We ran r2SCAN on Al4 Fe1 Sc2 Si2 (I4/mmm) and found that its states at the Fermi level is 0.39 per eV per atom.
We ran SevenNet-0 (machine-learned potential) on As2 Ba4 Br1 H1 (R-3m) (remark: doubtful: it relaxed to a cell whose proportions differ from the given one's by over 8%) and found that its lowest optical phonon at the zone centre (negative if imaginary) is 33.37 cm⁻¹.
We ran r2SCAN on 2H-Ge0.5Si0.5 and found that its largest longitudinal e is 0.02 C/m², its largest longitudinal d is 0.1 pC/N, its largest shear d is 0.2 pC/N, its size of hydrostatic d is 0.0 pC/N, its largest longitudinal g is 1.2 mV m/N and its largest thickness coupling k2 is 0.0 %.
We ran HSE06 on Ba2 O11 Sc1 V3 (P2_1/c) and found that its computed least direct gap is 4.83 eV and its computed band gap with spin-orbit coupling is 4.81 eV.
When Cs1 O8 Pm1 Se2 (P-3) is calculated with r2SCAN, the mean electron mass is 0.63 m_e.
We ran HSE06+D3(BJ) on Ge1 In1 Te3 (P-31m) and found that its elastic constant C33 is 42.38 GPa, its elastic constant C44 is 13.91 GPa and its Poisson's ratio (Hill average) is 0.257.
We ran r2SCAN+D3(BJ) on ordered W0.75Mo0.25Se2 (P-6m2) and found that its volume is 21 Å³/atom.
We ran r2SCAN on Al3 Pd5 (Pbam) and found that its electrons per atom (filled shells, Pd 4d) is 9.3, its band centre from the Fermi level (filled shells, Pd 4d) is -3.72 eV, its electrons per atom (filled shells, Al 3p) is 2.1 and its band centre from the Fermi level (filled shells, Al 3p) is -4.24 eV.
When As1 Ru1 Te1 (P2_1) is calculated with TM (remark: doubtful), the mean electron mass is 2.14 m_e.
We ran r2SCAN on K2 O19 Si8 Zn2 (C2) and found that its electron Frohlich coupling is 2.77, its electron polaron binding is 176 meV, its electron polaron mass is 0.95 m_e, its hole Frohlich coupling is 13.4 and its mean longitudinal polar phonon is 61 meV.
When Fe1 La1 O6 W1 (Pc) is calculated with HSE06, the computed band gap is 3.2 eV.
When B1 Ba2 I1 N2 (R-3m) is calculated with PBEsol, the mean electron mass is 0.37 m_e.